When AgI (phase not stated) is measured, the standard entropy is 115 J/(mol K) (298 K).
Q: What does r2SCAN+rVV10 give for γ-silver monoiodide (AgI)?
A: The vibrational entropy S_vib at T = 50 K is 34.4 J/(mol K), the vibrational entropy S_vib at T = 100 K is 61.4 J/(mol K), the vibrational entropy S_vib at T = 200 K is 93.8 J/(mol K), the vibrational entropy S_vib at T = 298 K is 113.2 J/(mol K), the vibrational entropy S_vib at T = 600 K is 147.8 J/(mol K) and the vibrational entropy S_vib at T = 1000 K is 173.2 J/(mol K).

Task: estimate the r2SCAN result for K3Zn2F7 [I4/mmm].
Answer: vibrational entropy S_vib at T = 50 K 28 J/(mol K), vibrational entropy S_vib at T = 100 K 107 J/(mol K), vibrational entropy S_vib at T = 200 K 251 J/(mol K), vibrational entropy S_vib at T = 298 K 354 J/(mol K), vibrational entropy S_vib at T = 600 K 552 J/(mol K) and vibrational entropy S_vib at T = 1000 K 703 J/(mol K)

When TaCl4 (C2/m) is measured, the standard entropy is 192.5 J/(mol K) (monoclinic, 298 K).
Task: estimate the r2SCAN+rVV10 result for tantalum(IV) chloride (TaCl4) [C2/m].
Answer: vibrational entropy S_vib at T = 50 K 21.5 J/(mol K), vibrational entropy S_vib at T = 100 K 57.5 J/(mol K), vibrational entropy S_vib at T = 200 K 118.5 J/(mol K), vibrational entropy S_vib at T = 298 K 162.5 J/(mol K), vibrational entropy S_vib at T = 600 K 245.5 J/(mol K) and vibrational entropy S_vib at T = 1000 K 308.0 J/(mol K)

Q: What does r2SCAN give for yttrium scandium gallium garnet (Y3Sc2Ga3O12) [Ia-3d]?
A: The vibrational entropy S_vib at T = 50 K is 16 J/(mol K), the vibrational entropy S_vib at T = 100 K is 76 J/(mol K), the vibrational entropy S_vib at T = 200 K is 228 J/(mol K), the vibrational entropy S_vib at T = 298 K is 364 J/(mol K), the vibrational entropy S_vib at T = 600 K is 664 J/(mol K) and the vibrational entropy S_vib at T = 1000 K is 906 J/(mol K).

Q: What does r2SCAN+rVV10 give for Er6CoBr10 [P-1]?
A: The vibrational entropy S_vib at T = 50 K is 131 J/(mol K), the vibrational entropy S_vib at T = 100 K is 323 J/(mol K), the vibrational entropy S_vib at T = 200 K is 580 J/(mol K), the vibrational entropy S_vib at T = 298 K is 741 J/(mol K), the vibrational entropy S_vib at T = 600 K is 1034 J/(mol K) and the vibrational entropy S_vib at T = 1000 K is 1250 J/(mol K).

Q: What does r2SCAN give for Sr2GaNbO6 [C2/m]?
A: The vibrational entropy S_vib at T = 50 K is 14 J/(mol K), the vibrational entropy S_vib at T = 100 K is 57 J/(mol K), the vibrational entropy S_vib at T = 200 K is 147 J/(mol K), the vibrational entropy S_vib at T = 298 K is 220 J/(mol K), the vibrational entropy S_vib at T = 600 K is 374 J/(mol K) and the vibrational entropy S_vib at T = 1000 K is 496 J/(mol K).

Q: What does r2SCAN give for RbDyO2 [R-3m]?
A: The vibrational entropy S_vib at T = 50 K is 12.0 J/(mol K), the vibrational entropy S_vib at T = 100 K is 36.8 J/(mol K), the vibrational entropy S_vib at T = 200 K is 80.4 J/(mol K), the vibrational entropy S_vib at T = 298 K is 113.2 J/(mol K), the vibrational entropy S_vib at T = 600 K is 177.6 J/(mol K) and the vibrational entropy S_vib at T = 1000 K is 227.6 J/(mol K).

Q: What does r2SCAN give for Co2VSi [Fm-3m]?
A: The vibrational entropy S_vib at T = 50 K is 2.8 J/(mol K), the vibrational entropy S_vib at T = 100 K is 19.6 J/(mol K), the vibrational entropy S_vib at T = 200 K is 61.2 J/(mol K), the vibrational entropy S_vib at T = 298 K is 94.4 J/(mol K), the vibrational entropy S_vib at T = 600 K is 159.6 J/(mol K) and the vibrational entropy S_vib at T = 1000 K is 209.6 J/(mol K).

Q: What does r2SCAN give for LaSc3(BO3)4 [C2/c]?
A: The vibrational entropy S_vib at T = 50 K is 18 J/(mol K), the vibrational entropy S_vib at T = 100 K is 70 J/(mol K), the vibrational entropy S_vib at T = 200 K is 196 J/(mol K), the vibrational entropy S_vib at T = 298 K is 310 J/(mol K), the vibrational entropy S_vib at T = 600 K is 570 J/(mol K) and the vibrational entropy S_vib at T = 1000 K is 800 J/(mol K).

Q: What does r2SCAN give for half-Heusler ThNiSn?
A: The vibrational entropy S_vib at T = 50 K is 14.7 J/(mol K), the vibrational entropy S_vib at T = 100 K is 46.2 J/(mol K), the vibrational entropy S_vib at T = 200 K is 91.2 J/(mol K), the vibrational entropy S_vib at T = 298 K is 119.7 J/(mol K), the vibrational entropy S_vib at T = 600 K is 171.3 J/(mol K) and the vibrational entropy S_vib at T = 1000 K is 209.1 J/(mol K).

Q: What does r2SCAN give for MgGe(PO4)2 [C2/m]?
A: The vibrational entropy S_vib at T = 50 K is 5 J/(mol K), the vibrational entropy S_vib at T = 100 K is 28 J/(mol K), the vibrational entropy S_vib at T = 200 K is 95 J/(mol K), the vibrational entropy S_vib at T = 298 K is 160 J/(mol K), the vibrational entropy S_vib at T = 600 K is 318 J/(mol K) and the vibrational entropy S_vib at T = 1000 K is 456 J/(mol K).

Q: What does r2SCAN give for NaEr(PO4)F [C2/m]?
A: The vibrational entropy S_vib at T = 50 K is 11.2 J/(mol K), the vibrational entropy S_vib at T = 100 K is 44.0 J/(mol K), the vibrational entropy S_vib at T = 200 K is 110.4 J/(mol K), the vibrational entropy S_vib at T = 298 K is 163.2 J/(mol K), the vibrational entropy S_vib at T = 600 K is 276.8 J/(mol K) and the vibrational entropy S_vib at T = 1000 K is 372.0 J/(mol K).

Q: What does r2SCAN give for Ti3Sb [Pm-3n]?
A: The vibrational entropy S_vib at T = 50 K is 7.6 J/(mol K), the vibrational entropy S_vib at T = 100 K is 34.0 J/(mol K), the vibrational entropy S_vib at T = 200 K is 85.2 J/(mol K), the vibrational entropy S_vib at T = 298 K is 121.2 J/(mol K), the vibrational entropy S_vib at T = 600 K is 188.4 J/(mol K) and the vibrational entropy S_vib at T = 1000 K is 238.8 J/(mol K).

Task: estimate the r2SCAN+U result for Bi2MgMnO6 [R3].
Answer: vibrational entropy S_vib at T = 50 K 21 J/(mol K), vibrational entropy S_vib at T = 100 K 61 J/(mol K), vibrational entropy S_vib at T = 200 K 144 J/(mol K), vibrational entropy S_vib at T = 298 K 216 J/(mol K), vibrational entropy S_vib at T = 600 K 369 J/(mol K) and vibrational entropy S_vib at T = 1000 K 491 J/(mol K)

Task: estimate the r2SCAN+rVV10 result for MgSnAsP [Cc].
Answer: vibrational entropy S_vib at T = 50 K 15.6 J/(mol K), vibrational entropy S_vib at T = 100 K 42.4 J/(mol K), vibrational entropy S_vib at T = 200 K 90.0 J/(mol K), vibrational entropy S_vib at T = 298 K 124.4 J/(mol K), vibrational entropy S_vib at T = 600 K 190.4 J/(mol K) and vibrational entropy S_vib at T = 1000 K 240.8 J/(mol K)

Task: estimate the r2SCAN result for Sc6TaO12 [R-3].
Answer: vibrational entropy S_vib at T = 50 K 19 J/(mol K), vibrational entropy S_vib at T = 100 K 78 J/(mol K), vibrational entropy S_vib at T = 200 K 228 J/(mol K), vibrational entropy S_vib at T = 298 K 361 J/(mol K), vibrational entropy S_vib at T = 600 K 650 J/(mol K) and vibrational entropy S_vib at T = 1000 K 882 J/(mol K)

Task: estimate the r2SCAN result for Ag2TiTeO6 [R3].
Answer: vibrational entropy S_vib at T = 50 K 33 J/(mol K), vibrational entropy S_vib at T = 100 K 83 J/(mol K), vibrational entropy S_vib at T = 200 K 169 J/(mol K), vibrational entropy S_vib at T = 298 K 240 J/(mol K), vibrational entropy S_vib at T = 600 K 391 J/(mol K) and vibrational entropy S_vib at T = 1000 K 513 J/(mol K)

Q: What does r2SCAN+rVV10 give for sulvanite-type copper vanadium telluride (Cu3VTe4)?
A: The vibrational entropy S_vib at T = 50 K is 44.8 J/(mol K), the vibrational entropy S_vib at T = 100 K is 117.6 J/(mol K), the vibrational entropy S_vib at T = 200 K is 228.0 J/(mol K), the vibrational entropy S_vib at T = 298 K is 301.6 J/(mol K), the vibrational entropy S_vib at T = 600 K is 437.6 J/(mol K) and the vibrational entropy S_vib at T = 1000 K is 538.4 J/(mol K).

Q: What does r2SCAN give for Au3AsS3 [R3c]?
A: The vibrational entropy S_vib at T = 50 K is 63.7 J/(mol K), the vibrational entropy S_vib at T = 100 K is 125.3 J/(mol K), the vibrational entropy S_vib at T = 200 K is 214.2 J/(mol K), the vibrational entropy S_vib at T = 298 K is 275.1 J/(mol K), the vibrational entropy S_vib at T = 600 K is 392.0 J/(mol K) and the vibrational entropy S_vib at T = 1000 K is 479.5 J/(mol K).

Q: What does r2SCAN+U give for CaLaFeTaO6 [Pc]?
A: The vibrational entropy S_vib at T = 50 K is 15 J/(mol K), the vibrational entropy S_vib at T = 100 K is 58 J/(mol K), the vibrational entropy S_vib at T = 200 K is 148 J/(mol K), the vibrational entropy S_vib at T = 298 K is 221 J/(mol K), the vibrational entropy S_vib at T = 600 K is 376 J/(mol K) and the vibrational entropy S_vib at T = 1000 K is 499 J/(mol K).

Task: estimate the r2SCAN result for cubic Laves phase SrPt2.
Answer: vibrational entropy S_vib at T = 50 K 18.9 J/(mol K), vibrational entropy S_vib at T = 100 K 52.8 J/(mol K), vibrational entropy S_vib at T = 200 K 98.7 J/(mol K), vibrational entropy S_vib at T = 298 K 127.5 J/(mol K), vibrational entropy S_vib at T = 600 K 179.1 J/(mol K) and vibrational entropy S_vib at T = 1000 K 217.2 J/(mol K)

Task: estimate the r2SCAN result for Nb4B3C2 [Cmcm].
Answer: vibrational entropy S_vib at T = 50 K 3.6 J/(mol K), vibrational entropy S_vib at T = 100 K 25.2 J/(mol K), vibrational entropy S_vib at T = 200 K 82.8 J/(mol K), vibrational entropy S_vib at T = 298 K 137.7 J/(mol K), vibrational entropy S_vib at T = 600 K 265.5 J/(mol K) and vibrational entropy S_vib at T = 1000 K 372.6 J/(mol K)

Q: What does r2SCAN give for DyPtSb [F-43m]?
A: The vibrational entropy S_vib at T = 50 K is 16.8 J/(mol K), the vibrational entropy S_vib at T = 100 K is 49.5 J/(mol K), the vibrational entropy S_vib at T = 200 K is 94.8 J/(mol K), the vibrational entropy S_vib at T = 298 K is 123.6 J/(mol K), the vibrational entropy S_vib at T = 600 K is 174.9 J/(mol K) and the vibrational entropy S_vib at T = 1000 K is 213.0 J/(mol K).

Q: What does r2SCAN+U give for NiAlCrO4 [P41]?
A: The vibrational entropy S_vib at T = 50 K is 2.8 J/(mol K), the vibrational entropy S_vib at T = 100 K is 15.4 J/(mol K), the vibrational entropy S_vib at T = 200 K is 56.0 J/(mol K), the vibrational entropy S_vib at T = 298 K is 98.0 J/(mol K), the vibrational entropy S_vib at T = 600 K is 198.1 J/(mol K) and the vibrational entropy S_vib at T = 1000 K is 282.1 J/(mol K).

Q: What does r2SCAN+rVV10 give for BaGdCl5 [C2/c]?
A: The vibrational entropy S_vib at T = 50 K is 34.3 J/(mol K), the vibrational entropy S_vib at T = 100 K is 97.3 J/(mol K), the vibrational entropy S_vib at T = 200 K is 195.3 J/(mol K), the vibrational entropy S_vib at T = 298 K is 260.4 J/(mol K), the vibrational entropy S_vib at T = 600 K is 379.4 J/(mol K) and the vibrational entropy S_vib at T = 1000 K is 467.6 J/(mol K).

Task: estimate the r2SCAN+rVV10 result for BaCa3Se4 [P6_3/mmc].
Answer: vibrational entropy S_vib at T = 50 K 32.0 J/(mol K), vibrational entropy S_vib at T = 100 K 106.4 J/(mol K), vibrational entropy S_vib at T = 200 K 221.6 J/(mol K), vibrational entropy S_vib at T = 298 K 296.0 J/(mol K), vibrational entropy S_vib at T = 600 K 432.8 J/(mol K) and vibrational entropy S_vib at T = 1000 K 533.6 J/(mol K)

Task: estimate the r2SCAN result for ZnGaON [Pca2_1].
Answer: vibrational entropy S_vib at T = 50 K 4.0 J/(mol K), vibrational entropy S_vib at T = 100 K 18.4 J/(mol K), vibrational entropy S_vib at T = 200 K 49.2 J/(mol K), vibrational entropy S_vib at T = 298 K 76.0 J/(mol K), vibrational entropy S_vib at T = 600 K 135.2 J/(mol K) and vibrational entropy S_vib at T = 1000 K 183.6 J/(mol K)

Task: estimate the r2SCAN+rVV10 result for InCrSe3 [Pnma].
Answer: vibrational entropy S_vib at T = 50 K 25.0 J/(mol K), vibrational entropy S_vib at T = 100 K 66.5 J/(mol K), vibrational entropy S_vib at T = 200 K 134.0 J/(mol K), vibrational entropy S_vib at T = 298 K 179.5 J/(mol K), vibrational entropy S_vib at T = 600 K 264.0 J/(mol K) and vibrational entropy S_vib at T = 1000 K 327.5 J/(mol K)

Q: What does r2SCAN+U give for Sr3YCoO6 [R-3c]?
A: The vibrational entropy S_vib at T = 50 K is 12 J/(mol K), the vibrational entropy S_vib at T = 100 K is 55 J/(mol K), the vibrational entropy S_vib at T = 200 K is 153 J/(mol K), the vibrational entropy S_vib at T = 298 K is 235 J/(mol K), the vibrational entropy S_vib at T = 600 K is 407 J/(mol K) and the vibrational entropy S_vib at T = 1000 K is 543 J/(mol K).

Task: estimate the r2SCAN+rVV10 result for GaSiAsS [P3m1].
Answer: vibrational entropy S_vib at T = 50 K 11.2 J/(mol K), vibrational entropy S_vib at T = 100 K 34.4 J/(mol K), vibrational entropy S_vib at T = 200 K 77.6 J/(mol K), vibrational entropy S_vib at T = 298 K 110.8 J/(mol K), vibrational entropy S_vib at T = 600 K 175.6 J/(mol K) and vibrational entropy S_vib at T = 1000 K 225.6 J/(mol K)

Q: What does r2SCAN give for Pt2AuS4 [P2/m]?
A: The vibrational entropy S_vib at T = 50 K is 32.2 J/(mol K), the vibrational entropy S_vib at T = 100 K is 75.6 J/(mol K), the vibrational entropy S_vib at T = 200 K is 154.0 J/(mol K), the vibrational entropy S_vib at T = 298 K is 213.5 J/(mol K), the vibrational entropy S_vib at T = 600 K is 327.6 J/(mol K) and the vibrational entropy S_vib at T = 1000 K is 415.1 J/(mol K).

Q: What does r2SCAN give for CaIn2SnO6 [R3]?
A: The vibrational entropy S_vib at T = 50 K is 11 J/(mol K), the vibrational entropy S_vib at T = 100 K is 46 J/(mol K), the vibrational entropy S_vib at T = 200 K is 128 J/(mol K), the vibrational entropy S_vib at T = 298 K is 199 J/(mol K), the vibrational entropy S_vib at T = 600 K is 352 J/(mol K) and the vibrational entropy S_vib at T = 1000 K is 474 J/(mol K).